DFT results

We ran DFT-PBEsol on orthorhombic Ti2W3C5 in Amm2, orthorhombic and found that its min. optical phonon freq. at Γ (imag. as negative) is 120.5 cm^-1.
We ran vdW-DF-cx on tetragonal Cd2GeSe4 in I-42m, tetragonal (remark: doubtful: it includes the strain energy of another functional's geometry) and found that its E_f is -0.39 eV/atom.
We ran r2SCAN+rVV10 on rhombohedral KNaCa2Cl6 in R3, rhombohedral and found that its abs(C_Q) for Na is 0.531 MHz and its highest pure quadrupole resonance frequency of sodium is 0.265 MHz.
When a nitrogen–oxygen defect pair (N_i–O_N) in wurtzite aluminium nitride is calculated with PBE0 (remark: the host may rearrange around O_N–N_i(+1)), the ε(+/0) − E_v is 2.13 eV.
We ran r2SCAN+SOC on tetragonal VPdNi2Ge2 in P4mm, tetragonal (under 15 GPa) and found that its atomic volume is 12.4 Å³ per atom.
We ran r2SCAN + spin-orbit coupling on tetragonal BaAl2Te4 in P4/nbm, tetragonal and found that its intrinsic carrier concentration n_i at T = 900 K is 1.1e+15 cm⁻³.
We ran DFT-r2SCAN on the (100) face of monoclinic barium thiocyanate (Ba(SCN)2) in C2/c, monoclinic (S-terminated, with C beneath) and found that its calculated surface band gap is 4.06 eV.
When interstitial S in HgCd2S3 in Cmc21 (in the growth that favours it most) is calculated with r2SCAN+rVV10 with HSE06 band edges, the formation energy (E_F = E_g/2) is 1.33 eV.
We ran r2SCAN + spin-orbit coupling on CsCl-type ruthenium monosilicide (remark: The undoped crystal's own electrons and holes change the coefficient by 10 μV/K or more up to 10²⁰ per cm³ at 300 K, up to 10²¹ at 600 K and up to 10²¹ at 900 K, and the second set's often at heavier doping and lower temperature too. Those values, of which some even have their sign reversed, hang on the overlap, and on giving electrons and holes the same relaxation time. HSE06 gives these bands no gap) and found that its ratio of electrical conductivity to relaxation time at room temperature without doping is 610 ×10¹⁸ per Ω m s, its ratio of electrical conductivity to relaxation time at 600 K without doping is 620 ×10¹⁸ per Ω m s and its ratio of electrical conductivity to relaxation time at 900 K without doping is 630 ×10¹⁸ per Ω m s.
We ran r2SCAN+U on the (10-12) face of trigonal FePtSbO6 in P-31c, trigonal (terminated by 2 O, with 2 O and PtSb beneath) and found that its shift of the outer O atoms toward the vacuum, relative to the slab midplane is 0.02 angstrom.
We ran r2SCAN+rVV10 on tetragonal Ga4GeSb2Te in I-4, tetragonal (temperature: 300) and found that its max. principal κ_L (300 K, BTE, r2SCAN) is 14.07 W/m·K, its directionally averaged lattice thermal conductivity κ_l at room temperature for a monoisotopic composition (Peierls–Boltzmann equation, r2SCAN) is 13.67 W/m·K, its relative weight of four-phonon processes in the scattering of heat-conducting phonons at room temperature (r2SCAN Boltzmann transport) is 10.7 %, its MFP below which phonons contribute 50% of κ_lat at room temperature (r²SCAN, BTE) is 127.6 nm, its a-axis lattice thermal conductivity at room temperature (r2SCAN, phonon BTE) is 14.07 W/m·K and its κ_L along b at room temperature (r2SCAN, phonon BTE) is 14.07 W/m·K.
We ran r2SCAN + spin-orbit coupling on electrons in NaPt3O4 in Pm-3n (remark: The undoped crystal's own electrons and holes change the coefficient by 10 μV/K or more up to 10²¹ per cm³ at 300 K, up to 10²¹ at 600 K and up to 10²¹ at 900 K, and the second set's often at heavier doping and lower temperature too. Those values, of which some even have their sign reversed, hang on the overlap, and on giving electrons and holes the same relaxation time. r2SCAN can close a real gap) and found that its S at carrier concentration 1e+18 cm⁻³ and T = 600 K is 8 μV/K, its S at carrier concentration 1e+19 cm⁻³ and T = 600 K is 8 μV/K, its S at carrier concentration 1e+20 cm⁻³ and T = 600 K is 8 μV/K and its S at carrier concentration 1e+21 cm⁻³ and T = 600 K is 12 μV/K.
When S on N's site in Hf3O3N2 in Cmcm (in the growth that favours it most) is calculated with r2SCAN with HSE06 band edges, the energy of formation for net charge 0 with the electron chemical potential at the VBM is 3.33 eV, the energy of formation for net charge -1 with the electron chemical potential at the VBM is 6.53 eV, the energy of formation for net charge -2 with the electron chemical potential at the VBM is 10.66 eV and the energy of formation for net charge -3 with the electron chemical potential at the VBM is 15.07 eV.
When cubic TiC(100)/orthorhombic PtSi(100) is calculated with r2SCAN+rVV10, the separation work is 2.55 J m-2, the d_min (film–substrate) is 1.84 angstrom and the Φ(TiC) − Φ(PtSi) is -0.571 eV.
When monoclinic In4Se5S in Cm, monoclinic is calculated with r2SCAN+D3(BJ), the hole effective mass (harmonic mean over directions) is 0.680 mₑ, the maximum phonon frequency at Γ (simulation cell) is 291.8 cm^-1 and the In2S3–In2Se3 mixing energy (Cm endmembers as reference) is 4.466 meV per atom.
When cubic TaCoIrAl in F-43m, cubic is calculated with DFT-r2SCAN, the C11 is 315 GPa, the C12 is 196 GPa and the C44 is 145 GPa.